Computed values

When ZrPd9Cu2 (space group No. 123) is calculated with r2SCAN meta-GGA, the hyperbolic window width is 0.00 eV and the interband ε_2 averaged over 800–2500 nm is 54.
When ZnGa4Al15 (space group No. 123) is calculated with r2SCAN meta-GGA, the hyperbolic window width is 0.00 eV and the interband ε_2 averaged over 800–2500 nm is 55.
We ran r2SCAN meta-GGA on Nb3VRu (space group No. 12) and found that its hyperbolic window width is 0.00 eV and its interband ε_2 averaged over 800–2500 nm is 58.
We ran r2SCAN meta-GGA on ScZrPd2 (space group No. 123) and found that its hyperbolic window width is 0.00 eV and its interband ε_2 averaged over 800–2500 nm is 26.
We ran r2SCAN meta-GGA on BaMgZn (space group No. 12) and found that its hyperbolic window width is 0.00 eV and its interband ε_2 averaged over 800–2500 nm is 26.
When ZnIn2Ga (space group No. 160) is calculated with r2SCAN meta-GGA, the hyperbolic window width is 0.00 eV and the interband ε_2 averaged over 800–2500 nm is 46.
When Mg3In2Ga2 (space group No. 12) is calculated with r2SCAN meta-GGA, the hyperbolic window width is 0.00 eV and the interband ε_2 averaged over 800–2500 nm is 92.
When Zr6CoZn (space group No. 139) is calculated with r2SCAN meta-GGA, the hyperbolic window width is 0.00 eV and the interband ε_2 averaged over 800–2500 nm is 45.
When Y6P3Se2S (space group C2/m) is calculated with r2SCAN meta-GGA, the hyperbolic window width is 0.00 eV and the interband ε_2 averaged over 800–2500 nm is 3.6.
When La3PtAg2 (space group Cmmm) is calculated with r2SCAN meta-GGA, the hyperbolic window width is 0.00 eV and the interband ε_2 averaged over 800–2500 nm is 29.
We ran r2SCAN meta-GGA on AuSn2 (space group R-3m) and found that its hyperbolic window width is 0.00 eV and its interband ε_2 averaged over 800–2500 nm is 41.
When La2ScAl3 (space group No. 166) is calculated with r2SCAN meta-GGA, the hyperbolic window width is 0.00 eV and the interband ε_2 averaged over 800–2500 nm is 50.